First-principles data

| compound | symmetry | system | theory | remark | result | measured |
|---|---|---|---|---|---|---|
| α-Sr2VO4 | - | - | SCAN | - | energy of formation -3.06 eV per atom | - |
| tetragonal RaGdCuO2(BO3) | P4bm | - | r2SCAN shifted to the HSE06 gap | - | onset of direct absorption at 1 per μm 3.55 eV; computed onset above band gap 0.75 eV; onset of direct absorption at 10 per μm 3.55 eV; direct absorption at 589 nm 0.00 per μm; efficiency of an ideal solar cell 0.5 μm thick by direct absorption 0.8 % | - |
| Pd9BiSb2 | P4/mmm | - | r²SCAN | - | energy of formation -0.30 eV per atom | - |
| tetragonal Cs2MgBr4 | I4/mmm | - | r2SCAN+D3(BJ)-ATM | - | static permittivity 6.7 | - |
| amorphous Si-Sr-Mg-O (cation ratio Si:Sr:Mg = 57:26:17) | - | - | HSE | a learned potential made the glass | computed gap with tail states 5.446 eV | - |
| tetragonal ScMgHf2N | P4/mmm | - | r²SCAN | - | permittivity at 633 nm (ε1) 4.0; permittivity at 633 nm (ε2) 16 | - |
| trigonal Ca2PtGa6 | P-3m1 | - | r²SCAN | - | quadrupole coupling size (Ga) 23.3 MHz; highest NQR line (Ga) 11.9 MHz | - |
| GeO2(100) (P4_2/mnm) on top of BaZrO3(100) (Pm-3m) | - | - | r2SCAN+rVV10 | - | work of separation 1.10 J/m²; shortest distance across 1.92 Å; interface dipole 2.94 eV | - |
| tetragonal Ba3TiS5 | I4/mcm | Ba interstitial | r2SCAN+rVV10 with HSE06 band edges | further charges may be stable | emission width at 300 K (hole capture at charge +1) 0.38 eV | - |
| YScSb | P4/nmm | - | HSE | doubtful: it includes the strain energy of another functional's geometry | energy of formation -1.03 eV per atom | - |
| Ba4BiInO8 | Cmmm | electrons | r2SCAN with spin–orbit coupling | - | highest power factor over relaxation time (300 K) 3.0 ×10¹⁰ W/(m K² s); highest power factor over relaxation time (600 K) 8.0 ×10¹⁰ W/(m K² s); highest power factor over relaxation time (900 K) 14 ×10¹⁰ W/(m K² s) | - |
| monoclinic Gd2Te4O11 | C2/c | - | r²SCAN | - | mean Bader charge (Gd) 2.27 e; mean Bader charge (Te) 2.35 e; mean Bader charge (O) -1.27 e | - |
| Cs3YBiSb | Pccm | - | r²SCAN | - | net moment 0.00 μB per atom | - |
| Pd2In3 | P-3m1 | - | r2SCAN+SOC | - | volume 19.9 Å³ per atom | - |
| tetragonal Tl2TcBr2Cl4 | I4/mmm | - | r2SCAN+rVV10 | - | hole mass (in the ab plane) 1.5 m_e; hole mass (along c) 19 m_e | - |
| Dy2Au2In | P4/mbm | - | r²SCAN | - | permittivity at 633 nm (ε1) -8.4; permittivity at 633 nm (ε2) 13 | - |
| rhombohedral Rb4Ce3TbS8 | R-3m | - | r2SCAN+rVV10 shifted to the HSE06 gap | 4f levels left out | onset of direct absorption at 1 per μm 2.99 eV; computed onset above band gap 0.11 eV; onset of direct absorption at 10 per μm 5.31 eV; direct absorption at 589 nm 0.00 per μm; efficiency of an ideal solar cell 0.5 μm thick by direct absorption 4.1 % | - |
| ScNbIr2Sb2 | Pmn21 | - | HSE | - | computed band gap 1.03 eV | - |
| orthorhombic CoSeBr | Pmmn | neutral Se-site vacancy, supercell of 24 atoms | HSE | - | net spin moment of the cell 6 μB; largest spin moment on one atom 2.394 μB | - |
| Cs5HBr4 | C2/m | - | GGA-PBEsol | - | bulk modulus 11 GPa | - |
| tetragonal Li2B4O7 | I4_1cd | - | r²SCAN | signs depend on the cell's orientation | piezoelectric stress coefficient (e15) -0.37 C/m²; piezoelectric stress coefficient (e31) -0.24 C/m²; piezoelectric stress coefficient (e33) -0.80 C/m² | piezoelectric coefficient e15 = 0.39 C/m² (single crystal, 298 K, plate resonance), piezoelectric coefficient e31 = 0.23 C/m² (single crystal, 298 K), piezoelectric coefficient e33 = 0.93 C/m² (single crystal, 298 K, plate resonance) |
| m-Ni4B3 | - | (110) face, spin-paired calculation | r²SCAN | - | surface energy 2.21 J/m² | - |
| orthorhombic Er2Cu2O5 | Pna2_1 | - | r2SCAN and HSE06 | signs depend on the cell's orientation | piezoelectric stress coefficient (e15) 0.00 C/m²; piezoelectric stress coefficient (e24) -0.01 C/m²; piezoelectric stress coefficient (e31) 0.16 C/m²; piezoelectric stress coefficient (e32) 0.08 C/m²; piezoelectric stress coefficient (e33) 0.08 C/m² | - |
| rhombohedral CsRu(NH3)6(ClO4)2Cl2 | R-3 | - | HSE | - | sizes of the largest moments within atomic spheres (Ru) 0.72 μB | - |